compound & symmetry & functional & remark & result \\
\hline
ZnSnAs2 & R3m & LDA & - & unit cell volume (hexagonal axes) 297.9 Å³; number of formula units Z 3 \\
Hf$_{2}$Te & C2/m & r2SCAN+rVV10 & - & unit cell volume (24 atoms) 568.6 Å³ \\
CrVO$_{5}$P & C2/c & PBE & - & unit cell volume 358.1 Å³; number of formula units Z 4 \\
Al$_{3}$FeO$_{6}$ & Pna2$_{1}$ & r2SCAN+U & - & unit cell volume 372.8 Å³; number of formula units Z 4 \\
BiIn$_{15}$Ba$_{24}$P$_{32}$ & P1 & HSEsol & - & unit cell volume (72 atoms) 2118 Å³; volume per atom 29.42 Å³ \\
SnSi$_{4}$C$_{3}$Ge$_{2}$ & Cm & r2SCAN+rVV10 & - & unit cell volume (20 atoms) 297.6 Å³ \\
CO$_{2}$ & Pa$\bar{3}$ & r2SCAN+D3(BJ) & doubtful: two programs disagree under rVV10 & unit cell volume (Z = 4) 166.0 Å³ \\
TiZrZn2 & Fm-3m & r2SCAN & - & unit cell volume (16 atoms) 269.1 Å³; volume per atom 16.82 Å³ \\
SiMoN$_{2}$ & P4/mmm & r2SCAN & - & unit cell volume (Z = 1) 39.60 Å³; volume per atom 9.901 Å³ \\
WPtCd & P4/nmm & vdW-DF3-opt1 & - & unit cell volume 100.4 Å³; number of formula units Z 2 \\
CoNiInSb & P21 & r2SCAN+rVV10 & - & unit cell volume 124.1 Å³; number of atoms in the cell 8; volume per atom 15.52 Å³ \\
FePbCaSrO$_{6}$ & F$\bar{4}$3m & PBE & - & unit cell volume 532.8 Å³; number of atoms in the cell 40 \\